Calculated properties

formula & space group & case & theory & remark & result \\
\hline
Ta2NbWS8 & P-6m2 & neutral H interstitial, 36-atom cell, from the pure elements & PET-MAD-S 1.6 (machine-learned potential) & doubtful: it includes the strain energy of another functional's geometry & energy of formation -0.02 eV \\
Cl$_{6}$OYb$_{4}$ & P6$_{3}$mc, no. 186 & - & r2SCAN & - & ω$_{LO}$,max 432 1/cm \\
Al$_{3}$V$_{2}$ & C2/m, no. 12 & -2% [001] uniaxial strain & HSE06 & - & lowest Γ-point phonon frequency excluding acoustic modes (imaginary reported as negative) 199.4 1/cm \\
Mg2In2O5 & R3m & -1.5% uniaxial strain along [0001] & r²SCAN+D3(BJ) & - & relative permittivity ε$_{r}$ (electronic contribution, averaged over directions) 3.667; isotropically averaged refractive index n(λ → ∞) 1.915; Δn (n$_{e}$ − n$_{o}$) -0.064 \\
GeLi$_{4}$O$_{4}$ & Cmcm, no. 63 & - & r2SCAN & - & theoretical density 3.19 g/cm3; ΔE vs. competing phases -32 meV/atom; atomization energy per atom 4.54 eV/atom \\
BiSb3Te3S3 & Cm & holes & r²SCAN with spin–orbit coupling & The undoped crystal's own electrons and holes change the coefficient by 10 μV/K or more up to 10¹⁸ per cm³ at 300 K, up to 10¹⁹ at 600 K and up to 10¹⁹ at 900 K, and the second set's often at heavier doping and lower temperature too. Those values, of which some even have their sign reversed, hang on the gap, and on giving electrons and holes the same relaxation time. r2SCAN usually makes a gap too narrow. HSE06 gives these bands a gap of 0.27 eV & S (300 K, doping 1e+18 cm⁻³) 225 μV/K; S (300 K, doping 1e+19 cm⁻³) 106 μV/K; S (300 K, doping 1e+20 cm⁻³) 67 μV/K; S (300 K, doping 1e+21 cm⁻³) 35 μV/K \\
Be$_{3}$MgS$_{6}$Zn$_{2}$ & Pc, no. 7 & - & r2SCAN & - & incompressibility 83 GPa \\
La6OsCl10 & P-1 & - & r²SCAN with spin–orbit coupling & - & valence-band spin splitting Δ$_{v}$ 0.00 meV; valence-band spin-splitting strength α$_{v}$ 0.00 eV Å; conduction band spin-splitting energy 0.00 meV; spin-splitting coefficient α for conduction electrons 0.00 eV Å \\
F$_{6}$Li$_{2}$V & P4$_{2}$/mnm, no. 136 & - & r²SCAN+U & - & principal component of the electric field gradient at the lithium site -0.074 ×10²¹ V/m²; η$_{Q}$(Li) 0.30; Li quadrupolar coupling magnitude 0.072 MHz; highest ν$_{NQR}$(Li) 0.036 MHz; principal component of the electric field gradient at the vanadium site 9.63 ×10²¹ V/m²; η$_{Q}$(V) 0.12 \\
Ba$_{2}$Sb$_{2}$Sr & P4/mbm, no. 127 & Mössbauer signal from 121Sb nuclei & r²SCAN+rVV10 & - & δ$_{IS}$ (Sb, rel. to InSb) 0.99 mm/s; quadrupole coupling eQV_zz at the Sb site 4.63 mm/s; principal component of the electric field gradient at the antimony site -10.6 ×10²¹ V/m²; η$_{Q}$(Sb) 0.16 \\
Al$_{3}$Sc$_{2}$Ti & P6$_{3}$/mmc, no. 194 & - & r2SCAN & - & N(E$_{F}$) 0.75 per eV per atom \\
CuPdRhSb & F$\bar{4}$3m, no. 216 & - & r2SCAN & - & Pd–Cu nearest-neighbor distance 2.70 angstrom; Rh–Cu nearest-neighbor distance 2.70 angstrom; Rh–Sb nearest-neighbor distance 2.70 angstrom \\
B$_{3}$CrNi & Cmcm, no. 63 & - & r2SCAN & - & total magnetic moment per atom 0.00 Bohr magnetons per atom \\
CoO$_{6}$TiY$_{2}$ & P2$_{1}$/c, no. 14 & - & r²SCAN+U & - & energy above hull (E$_{hull}$) 0.0 meV/atom; theoretical density 5.55 g/cm3 \\
Sb$_{2}$Zn & P2$_{1}$/c, no. 14 & - & HSE06 & - & total magnetic moment per atom 0.00 Bohr magnetons per atom \\
Cs$_{2}$MnTe$_{2}$ & Ibam, no. 72 & - & r²SCAN+rVV10 & - & electron occupation of the 5p subshell per cesium atom 6.0; mean energy of the filled cesium 5p states measured from the valence band edge -8.58 eV; electron occupation of the 3d subshell per manganese atom 5.4; mean energy of the filled manganese 3d states measured from the valence band edge -2.58 eV; electron occupation of the 5s subshell per tellurium atom 1.8; mean energy of the filled tellurium 5s states measured from the valence band edge -9.98 eV \\